DFT results

With PET-OMAD-S (machine-learned potential), we obtain for orthorhombic InGa₂AlP₂N₂ (space group Pmm2) a unit cell volume of 130.1 Å³, a number of formula units Z of 1 and a volume per atom of 16.26 Å³. With LDA, we obtain for monoclinic ordered In₀.₇₅Al₀.₂₅As (space group Cm) a unit cell volume (16 atoms) of 413.9 Å³. Calculations on MgAu2SnSe4 (space group C2/m) with PET-OMAD-S (machine-learned potential) yield a cell volume (16 atoms) of 370.0 Å³. Calculations on tetragonal Sn₃Si (space group P4̄m2) with PBE yield a volume of the conventional unit cell of 127.8 Å³, a number of formula units Z of 1 and a volume per atom of 31.95 Å³. With r2SCAN0, we obtain for Sr4MgZnPt6F36 (space group P-1) a cell volume V of 690.7 Å³ and a number of formula units Z of 1. Calculations on rhombohedral S (sulfur) (space group R3̄) with rev-vdW-DF2 yield a cell volume (hexagonal axes) of 410.8 Å³ and a number of atoms in the cell of 18. With PBEsol, we obtain for monoclinic Cs₂SrSn₂Se₂S₂ (space group C2/m) a conventional cell volume of 582.8 Å³ and a number of formula units Z of 2. With r²SCAN, we obtain for triclinic ZnAg₂SiTe₃S (space group P1) a unit cell volume (Z = 1) of 218.7 Å³. Calculations on tetragonal MgPbBi₂ (space group P4/mmm) with PET-OMat-S (machine-learned potential) yield a volume of the conventional unit cell of 118.6 Å³ and a number of atoms in the cell of 4. Calculations on YMnPb (space group P63/mmc) with MACE-MPA-0 (machine-learned potential) yield a unit cell volume (6 atoms) of 140.0 Å³ and a volume per atom of 23.34 Å³. Calculations on tetragonal PbHfO₃ (lead hafnate) (space group P4mm) with SevenNet-l3i5 (machine-learned potential) yield a conventional cell volume of 72.62 Å³ and a number of formula units Z of 1. Calculations on hexagonal PdB₃ (space group P6̄m2) with PET-OMat-S (machine-learned potential) yield a volume of the unit cell of 34.91 Å³ and a number of formula units Z of 1. With HSE06, we obtain for trigonal Ti₂VRh₉ (space group P3̄m1) a unit cell volume of 162.7 Å³, a number of atoms in the cell of 12 and a volume per atom of 13.55 Å³. With PBE, we obtain for α-CsPbI3 (space group Pm-3m) a volume of the unit cell of 260.6 Å³ and a number of formula units Z of 1. With PBE, we obtain for CoPdPt (space group P3m1) a cell volume V (Z = 1) of 42.61 Å³. Calculations on Hf3Co2Si3 (space group Cmcm) with r2SCAN+rVV10 yield a volume of the conventional unit cell (Z = 4) of 474.9 Å³. With EAM (force field), we obtain for orthorhombic Pt₂Pd₃Ni₃ (space group Pmmm) a conventional cell volume of 106.3 Å³ and a number of atoms in the cell of 8. With BEEF-vdW, we obtain for monoclinic In₄AlSb₃P₂ (space group Cm) a volume of the conventional unit cell of 626.8 Å³ and a number of formula units Z of 2. With PBEsol, we obtain for rhombohedral Mg₃InAlO₆ (space group R3m) a conventional cell volume (hexagonal axes, 33 atoms) of 378.8 Å³. With PBEsol, we obtain for cubic NbRu₂Ta (space group Fm3̄m) a unit cell volume of 247.4 Å³, a number of formula units Z of 4 and a volume per atom of 15.46 Å³. With r2SCAN+D3(BJ), we obtain for triclinic Hf₂Pt₂S₆TeSe (space group P1) a conventional cell volume of 260.8 Å³ and a number of formula units Z of 1. With TM, we obtain for tetragonal Rb₅NaS₂Te (space group P4/mmm) a cell volume V (Z = 1) of 438.7 Å³. Calculations on PrCd3O5 (space group P-6m2) with r²SCAN yield a cell volume of 144.8 Å³ and a number of formula units Z of 1. With r²SCAN, we obtain for trigonal BaMoS₃ (space group P321) a volume of the conventional unit cell of 280.4 Å³ and a number of formula units Z of 2. With PBEsol, we obtain for monoclinic RbBiO₂ (space group C2/c) a cell volume of 335.6 Å³, a number of formula units Z of 4 and a volume per atom of 20.97 Å³. With SevenNet-l3i5 (machine-learned potential), we obtain for triclinic ordered Na₀.₅Li₀.₅Sc₂AuO₄ (space group P1̄) a unit cell volume of 224.3 Å³, a number of atoms in the cell of 16 and a volume per atom of 14.02 Å³. With r²SCAN, we obtain for orthorhombic CaCuO₂ (space group Pmmn) a cell volume of 93.01 Å³ and a number of atoms in the cell of 8. Calculations on cubic CsRbTc₂Br₆ (space group Fm3̄m) with r²SCAN yield a unit cell volume of 1332 Å³ and a number of formula units Z of 4. Calculations on chalcanthite (CuSO₄·5H₂O) with PBEsol yield a cell volume V of 359.9 Å³, a number of formula units Z of 2 and a volume per atom of 8.570 Å³. With BLYP, we obtain for monoclinic LaGaTeSe (space group Pm) a cell volume (8 atoms) of 247.5 Å³. With r2SCAN+rVV10, we obtain for CdMgO2 (space group P4/nmm) a unit cell volume (8 atoms) of 103.4 Å³. With PET-OMat-S+D3(BJ) (machine-learned potential), we obtain for orthorhombic barium bromide (space group Pnma) a cell volume V of 408.7 Å³ and a number of formula units Z of 4.